Computed values

copper niobium sulfide CuNbS3 (No. 62) | r²SCAN + SOC (remark: The undoped crystal's own electrons and holes change the coefficient by 10 μV/K or more up to 10¹⁹ per cm³ at 600 K and up to 10²⁰ at 900 K, and the second set's often at heavier doping and lower temperature too. Those values hang on the gap, and on giving electrons and holes the same relaxation time. r2SCAN usually makes a gap too narrow) | undoped electrical conductivity over relaxation time along the c axis at 300 K 5e-05 ×10¹⁸ per Ω m s | undoped electrical conductivity over relaxation time along the c axis at 600 K 0.017 ×10¹⁸ per Ω m s | undoped electrical conductivity over relaxation time along the c axis at 900 K 0.15 ×10¹⁸ per Ω m s
AgRuF4 (P21/c) | LAK (remark: the magnetic order is undecided) | net magnetic moment μ 0.17 μ_B/atom
Hf-Mn-Ga compound Hf2Mn3Ga (No. 166), +1% biaxial strain in (0001), no Poisson relaxation | PET-OMat-S (machine-learned potential) | lowest zone-centre optic mode frequency (negative when imaginary) 114.6 1/cm
calcium sulfide CaS3 (No. 41) | r²SCAN+D3(BJ) | lowest zone-centre optic mode frequency (negative when imaginary) -47.13 1/cm
Ga3Si6N11 (No. 189) | DFT-r2SCAN | mass density 3.59 g/cc | formation energy with respect to competing phases 172 meV per atom | cohesive energy 5.38 eV/atom
LaRh6Si3Sb (No. 187) | DFT-r2SCAN | V/N 15.8 Å^3/atom
LuScCF2 (C2/m) | HSE06+D3(BJ) | electron band mass 0.61 m_0
α-P3N5 (C2/c), (100) surface, ending in PN2 over PN, PN2 and N | DFT-r2SCAN | empty surface state depth below E_C 0.77 eV | azimuthally averaged tensile surface stress 1.0 N/m
KPaS2 (R-3m) | r²SCAN+rVV10 | volume-normalised absorption cross-section of a small spherical particle in water over 400–700 nm 12 μm²/μm³ | volume-normalised absorption cross-section of a small spherical particle in water over 700–1350 nm 8.4 μm²/μm³
NaPb2IO6 (P21/c) | DFT-r2SCAN | Pb 6s orbital occupancy per atom 1.9 | occupied Pb 6s band center relative to the valence band maximum -5.41 eV | Pb 6p orbital occupancy per atom 0.9 | occupied Pb 6p band center relative to the valence band maximum -2.97 eV | I 5p orbital occupancy per atom 1.4 | occupied I 5p band center relative to the valence band maximum -6.02 eV
Sr-Rh-Sn compound Sr3Rh2Sn4 (No. 12) | DFT-r2SCAN | minimum Rh–Sn interatomic distance 2.62 Å | minimum Sr–Rh interatomic distance 3.26 Å | minimum Sr–Sn interatomic distance 3.43 Å
largely disordered Mo3Y in contact with amorphous Al2O3, interfacial oxygen 4.5 nm⁻² | DFT-r2SCAN (remark: a learned potential made the glass) | electrode work function (WF) after interface cleavage 3.328 eV
ordered HgSe0.5Te0.5 (No. 160) | DFT-r2SCAN | lowest zone-centre optic mode frequency (negative when imaginary) 16.34 1/cm
Sb30Te70 glass | r²SCAN+rVV10 (remark: a learned potential made the glass) | specific heat capacity in the harmonic approximation at 500 K 0.197 J/g·K | specific heat capacity in the harmonic approximation at 600 K 0.197 J/g·K
C (No. 227), N_{C} | r²SCAN with HSE06 band edges | emission FWHM at 300 K for hole capture in charge state 0 0.72 eV
IrP2O7 (No. 2) | DFT-HSE06 | optical permittivity ε_opt 3.57 | real part of the refractive index 1.89 | birefringence 0.207 | sub-bandgap reflectance 0.095 | α_el 13.9 Å³ per formula unit
Fe6SnGe (P4/mmm) | vdW-DF-cx+SOC | net magnetic moment μ 1.66 μ_B/atom
strontium platinum zinc germanide Sr2Pt3ZnGe4 (No. 115) | DFT-r2SCAN | mass density 9.39 g/cc
CdHgZn2Te4 (Cm), -1% biaxial strain in the (001) plane | Stillinger-Weber (force field) | E(ε) − E(0) 1.407 meV per atom | avg. in-plane stress (+ = tension) -0.730 GPa
C6H10O3 (No. 2) | DFT-HSE06 | computed minimum direct band gap 3.88 eV | computed E_g (with SOC) 3.74 eV
Sc-Ni-Sn compound ScNi9Sn2 (No. 123) | DFT-r2SCAN | net spin moment μ_S from a spin-orbit calculation 1.05 μB per formula unit
half-Heusler ScPdSb, H_{i}, at the chemical potential limit most favorable to the defect | r²SCAN with HSE06 band edges | defect formation energy ΔH_D,q (q = +1, E_F = E_V) 1.92 eV | defect formation energy ΔH_D,q (q = 0, E_F = E_V) 1.94 eV | defect formation energy ΔH_D,q (q = -1, E_F = E_V) 1.96 eV
Hf-Zr compound Hf2Zr (No. 63) | DFT-r2SCAN | mean imaginary part of the interband dielectric function from 800 to 2500 nm 35
barium yttrium silver selenide Ba2YAg5Se6 (No. 12) | r²SCAN+rVV10 | c_V(298 K) 0.247 J/g·K
Fm-3m PbS(111) on Pnnm FeP2(010) | r²SCAN+rVV10 | work of separation 0.426 J/m² | shortest nearest-neighbor distance across the interface 2.84 Å | interface dipole potential step ΔV -1.20 eV
nickel titanium nitride NiTi7N8 (No. 225), double counting: fixed, bands: pbesol, kelvin: 600 | PBEsol+DMFT at 600 K with a fixed double counting, paramagnetic | DMFT bandgap E_g in the PM phase 0.0 eV | correlation-induced mass enhancement calculated with DMFT 2.32 | DMFT Sommerfeld coefficient C_el/T per formula unit 85.5 mJ/(mol K²) | largest screened local moment along one axis from paramagnetic DMFT 1.19 μ_B | largest DMFT instantaneous local moment m_inst along the spin quantisation axis 1.43 μ_B
GeBiTe2Se (No. 5), ε_biax = +1% in the (001) plane | PET-OMat-S+D3(BJ) (machine-learned potential) | lowest zone-centre optic mode frequency (negative when imaginary) 19.79 1/cm
hauerite (MnS2) (Pa-3), neutral Mn vacancy, Mn-rich | DFT-r2SCAN | defect formation enthalpy ΔH_f 2.55 eV
Cs2TiTe2S (No. 12) | r²SCAN+rVV10 | absolute value of the nuclear quadrupole coupling constant of sulfur 2.03 MHz | highest ν_NQR(S) 1.13 MHz
barium lead gallium oxide BaPbGa4O8 (No. 44) | DFT-r2SCAN | V/N 14.8 Å^3/atom
Au2SbTe (No. 160) | DFT-r2SCAN | Fermi-level DOS projected onto Au 5d orbitals (per eV per Au atom) 0.10 | Fermi-level DOS projected onto Sb 5s orbitals (per eV per Sb atom) 0.061 | Fermi-level DOS projected onto Sb 5p orbitals (per eV per Sb atom) 0.47 | Fermi-level DOS projected onto Te 5s orbitals (per eV per Te atom) 0.029 | Fermi-level DOS projected onto Te 5p orbitals (per eV per Te atom) 0.49
Rh2O3(II)-type Cr2O3 | r²SCAN+U | net magnetic moment μ 0.00 μ_B/atom